According to DFT-r2SCAN, RuFe$_3$Zr$_2$ [P6$_3$/mmc, no. 194] has a convex hull distance ΔE$_{hull}$ of 80 meV per atom, an atomization energy per atom of 5.54 eV/atom, a DOS at the Fermi level of 0.58 per eV per atom, an unenhanced Sommerfeld coefficient γ of 8.16 mJ/(mol K²) and a mass density of 8.12 g/cm^3.

According to DFT-r2SCAN, Pt$_2$PdMg$_3$ [P4/mmm, no. 123] has a convex hull distance ΔE$_{hull}$ of 6 meV per atom, an atomization energy per atom of 4.28 eV/atom, a DOS at the Fermi level of 0.20 per eV per atom, an unenhanced Sommerfeld coefficient γ of 2.88 mJ/(mol K²), a mass density of 10.16 g/cm^3 and a ΔE$_f$ with SOC of -0.823 eV/atom.

According to DFT-r2SCAN, InAu$_6$ [P4/mmm, no. 123] has a convex hull distance ΔE$_{hull}$ of 70 meV per atom, an atomization energy per atom of 3.29 eV/atom, a DOS at the Fermi level of 0.31 per eV per atom, an unenhanced Sommerfeld coefficient γ of 5.11 mJ/(mol K²), a mass density of 15.87 g/cm^3 and a ΔE$_f$ with SOC of -0.008 eV/atom.

According to DFT-r2SCAN, Sc4Ga6Al7 [Im-3m] has a convex hull distance ΔE$_{hull}$ of 63 meV per atom, an atomization energy per atom of 3.84 eV/atom, a DOS at the Fermi level of 0.36 per eV per atom, an unenhanced Sommerfeld coefficient γ of 14.4 mJ/(mol K²) and a mass density of 4.43 g/cm^3.

According to DFT-r2SCAN, AgCuMg$_2$ [P4/mmm, no. 123] has a convex hull distance ΔE$_{hull}$ of 30 meV per atom, an atomization energy per atom of 2.68 eV/atom, a DOS at the Fermi level of 0.27 per eV per atom, an unenhanced Sommerfeld coefficient γ of 2.56 mJ/(mol K²) and a mass density of 5.50 g/cm^3.

According to DFT-r2SCAN, AlPdCa [P-62m, no. 189] has a convex hull distance ΔE$_{hull}$ of 52 meV per atom, an atomization energy per atom of 3.96 eV/atom, a DOS at the Fermi level of 0.48 per eV per atom, an unenhanced Sommerfeld coefficient γ of 3.36 mJ/(mol K²) and a mass density of 4.77 g/cm^3.

According to DFT-r2SCAN, Ga$_3$Au$_2$Y$_3$ [Cmcm, no. 63] has a convex hull distance ΔE$_{hull}$ of 20 meV per atom, an atomization energy per atom of 4.33 eV/atom, a DOS at the Fermi level of 0.42 per eV per atom, an unenhanced Sommerfeld coefficient γ of 8.00 mJ/(mol K²), a mass density of 8.43 g/cm^3 and a ΔE$_f$ with SOC of -0.885 eV/atom.

At the r2SCAN+U level, Ti$_2$Cu$_2$Eu$_2$Ba$_2$O$_{11}$ [P4/mmm, no. 123] shows a convex hull distance ΔE$_{hull}$ of 8 meV per atom, a DOS at the Fermi level of 0.31 per eV per atom, an unenhanced Sommerfeld coefficient γ of 13.7 mJ/(mol K²) and a mass density of 6.79 g/cm^3.

According to DFT-r2SCAN, Sn$_3$Pt$_2$Ca$_2$ [C2/m, no. 12] has a convex hull distance ΔE$_{hull}$ of 104 meV per atom, an atomization energy per atom of 4.38 eV/atom, a DOS at the Fermi level of 0.40 per eV per atom, an unenhanced Sommerfeld coefficient γ of 6.65 mJ/(mol K²), a mass density of 8.51 g/cm^3 and a ΔE$_f$ with SOC of -0.745 eV/atom.

According to DFT-r2SCAN, CdCu$_2$Nd$_2$ [Cmmm, no. 65] has a convex hull distance ΔE$_{hull}$ of 0.0 meV per atom, a DOS at the Fermi level of 0.79 per eV per atom, an unenhanced Sommerfeld coefficient γ of 9.30 mJ/(mol K²) and a mass density of 7.64 g/cm^3.

According to DFT-r2SCAN, In$_6$PdCa$_2$ [P-3m1, no. 164] has a convex hull distance ΔE$_{hull}$ of 86 meV per atom, an atomization energy per atom of 2.99 eV/atom, a DOS at the Fermi level of 0.44 per eV per atom, an unenhanced Sommerfeld coefficient γ of 9.27 mJ/(mol K²) and a mass density of 6.50 g/cm^3.

According to DFT-r2SCAN, Ag3ZnGa6 [P-3m1] has a convex hull distance ΔE$_{hull}$ of 81 meV per atom, an atomization energy per atom of 2.65 eV/atom, a DOS at the Fermi level of 0.28 per eV per atom, an unenhanced Sommerfeld coefficient γ of 6.6 mJ/(mol K²) and a mass density of 7.92 g/cm^3.

At the DFT-r2SCAN level, Au$_4$CaBa$_5$ [C2/m, no. 12] shows a convex hull distance ΔE$_{hull}$ of 57 meV per atom, an atomization energy per atom of 3.21 eV/atom, a DOS at the Fermi level of 0.65 per eV per atom, an unenhanced Sommerfeld coefficient γ of 15.4 mJ/(mol K²), a mass density of 6.03 g/cm^3 and a ΔE$_f$ with SOC of -0.612 eV/atom.

According to DFT-r2SCAN, Ca2LaAu3 [P4/mmm] has a convex hull distance ΔE$_{hull}$ of 45 meV per atom, an atomization energy per atom of 3.89 eV/atom, a DOS at the Fermi level of 0.64 per eV per atom, an unenhanced Sommerfeld coefficient γ of 9.12 mJ/(mol K²), a mass density of 9.09 g/cm^3 and a ΔE$_f$ with SOC of -0.837 eV/atom.

At the DFT-r2SCAN level, AlZnNiLa [R3m, no. 160] shows a convex hull distance ΔE$_{hull}$ of 80 meV per atom, an atomization energy per atom of 3.85 eV/atom, a DOS at the Fermi level of 0.80 per eV per atom, an unenhanced Sommerfeld coefficient γ of 7.56 mJ/(mol K²) and a mass density of 6.00 g/cm^3.

At the r2SCAN+rVV10 level, MnSeAt [Pmmn, no. 59] shows a convex hull distance ΔE$_{hull}$ of 46 meV per atom, a DOS at the Fermi level of 0.57 per eV per atom, an unenhanced Sommerfeld coefficient γ of 4.02 mJ/(mol K²), a mass density of 6.54 g/cm^3 and a ΔE$_f$ with SOC of -0.561 eV/atom.

At the DFT-r2SCAN level, NiRhPd4 [C2/m] shows a convex hull distance ΔE$_{hull}$ of 50 meV per atom, an atomization energy per atom of 4.38 eV/atom, a DOS at the Fermi level of 0.90 per eV per atom, an unenhanced Sommerfeld coefficient γ of 12.78 mJ/(mol K²) and a mass density of 11.4 g/cm^3.

According to DFT-r2SCAN, YMnRuGe2 [I-4m2] has a convex hull distance ΔE$_{hull}$ of 0.0 meV per atom, an atomization energy per atom of 4.96 eV/atom, a DOS at the Fermi level of 0.30 per eV per atom, an unenhanced Sommerfeld coefficient γ of 3.50 mJ/(mol K²) and a mass density of 7.45 g/cm^3.

At the r2SCAN+rVV10 level, Y4AsTe3 [I4/mmm] shows a convex hull distance ΔE$_{hull}$ of 56 meV per atom, an atomization energy per atom of 5.12 eV/atom, a DOS at the Fermi level of 0.41 per eV per atom, an unenhanced Sommerfeld coefficient γ of 7.76 mJ/(mol K²), a mass density of 6.05 g/cm^3 and a ΔE$_f$ with SOC of -1.620 eV/atom.

According to DFT-r2SCAN, ZnAu$_2$Mg [P6$_3$/mmc, no. 194] has a convex hull distance ΔE$_{hull}$ of 0.0 meV per atom, an atomization energy per atom of 2.94 eV/atom, a DOS at the Fermi level of 0.34 per eV per atom, an unenhanced Sommerfeld coefficient γ of 3.24 mJ/(mol K²), a mass density of 11.25 g/cm^3 and a ΔE$_f$ with SOC of -0.450 eV/atom.

At the DFT-r2SCAN level, Ga$_2$Cu$_4$LaCa$_2$ [C2/m, no. 12] shows a convex hull distance ΔE$_{hull}$ of 29 meV per atom, an atomization energy per atom of 3.58 eV/atom, a DOS at the Fermi level of 0.52 per eV per atom, an unenhanced Sommerfeld coefficient γ of 11.07 mJ/(mol K²) and a mass density of 5.63 g/cm^3.

According to r2SCAN+U, BiCu3Mn4O12 [Im-3] has a convex hull distance ΔE$_{hull}$ of 23 meV per atom, a DOS at the Fermi level of 0.16 per eV per atom, an unenhanced Sommerfeld coefficient γ of 7.8 mJ/(mol K²), a mass density of 6.93 g/cm^3 and a ΔE$_f$ with SOC of -1.480 eV/atom.

At the r2SCAN+rVV10 level, Cu2HgGeTe2Se2 [Fmm2] shows a convex hull distance ΔE$_{hull}$ of 29 meV per atom, an atomization energy per atom of 3.12 eV/atom, a DOS at the Fermi level of 0.03 per eV per atom, an unenhanced Sommerfeld coefficient γ of 0.64 mJ/(mol K²), a mass density of 6.62 g/cm^3 and a ΔE$_f$ with SOC of -0.188 eV/atom.

According to DFT-r2SCAN, ZnRh$_2$La$_2$ [C2/c, no. 15] has a convex hull distance ΔE$_{hull}$ of 22 meV per atom, an atomization energy per atom of 4.77 eV/atom, a DOS at the Fermi level of 0.51 per eV per atom, an unenhanced Sommerfeld coefficient γ of 6.05 mJ/(mol K²) and a mass density of 8.29 g/cm^3.